Computed values

With DFT (r2SCAN), we obtain for Rh2PdRb2S4 (No. 69) an occupation n_4p per Rb atom of 6.0, an occupied Rb 4p band centre relative to the VBM of -11.55 eV, an occupation n_4d per Pd atom of 8.9, an occupied Pd 4d band centre relative to the VBM of -3.24 eV, an occupation n_4d per Rh atom of 8.0 and an occupied Rh 4d band centre relative to the VBM of -2.42 eV. With DFT (r2SCAN), we obtain for La4SrBaO8 (No. 26) an occupation n_5p per Ba atom of 5.9, an occupied Ba 5p band centre relative to the VBM of -10.90 eV, an occupation n_5d per La atom of 1.2, an occupied La 5d band centre relative to the VBM of -1.71 eV, an occupation n_4f per La atom of 0.2 and an occupied La 4f band centre relative to the VBM of -0.85 eV. Calculations on SmHS (No. 187) with DFT (r2SCAN) yield an occupation n_5d per Sm atom of 2.0, an occupation n_1s per H atom of 1.1, an occupied H 1s band centre relative to the VBM of -2.70 eV, an occupation n_3p per S atom of 4.7 and an occupied S 3p band centre relative to the VBM of -2.26 eV. With r2SCAN+U+rVV10, we obtain for Fe3SrCl12 (No. 161) an occupation n_3d per Fe atom of 5.8, a normalized first moment of the occupied Fe 3d projected density of states about EF of -5.21 eV, an occupation n_3p per Cl atom of 5.5 and a normalized first moment of the occupied Cl 3p projected density of states about EF of -1.48 eV. Calculations on GaAgGeSe4 (No. 82) with r2SCAN+rVV10 yield an occupation n_4d per Ag atom of 9.8, an occupied Ag 4d band centre relative to the VBM of -2.94 eV, an occupation n_4s per Ga atom of 1.0, an occupied Ga 4s band centre relative to the VBM of -7.25 eV, an occupation n_4p per Ga atom of 1.7 and an occupation n_4s per Ge atom of 1.3. Calculations on Pd2BaP2 (No. 123) with DFT (r2SCAN) yield an occupation n_5p per Ba atom of 6.0, a normalized first moment of the occupied Ba 5p projected density of states about EF of -13.60 eV, an occupation n_4d per Pd atom of 9.3, a normalized first moment of the occupied Pd 4d projected density of states about EF of -3.06 eV, an occupation n_3p per P atom of 3.9 and a normalized first moment of the occupied P 3p projected density of states about EF of -3.65 eV. Calculations on Al3PdCa4 (No. 25) with DFT (r2SCAN) yield an occupation n_4d per Pd atom of 9.6, a normalized first moment of the occupied Pd 4d projected density of states about EF of -3.23 eV, an occupation n_3p per Al atom of 2.9 and a normalized first moment of the occupied Al 3p projected density of states about EF of -1.67 eV. Calculations on Na2O2Cl (No. 12) with DFT (r2SCAN) yield an occupation n_3p per Cl atom of 5.8, an occupied Cl 3p band centre relative to the VBM of -3.33 eV, an occupation n_2p per O atom of 4.3 and an occupied O 2p band centre relative to the VBM of -4.69 eV.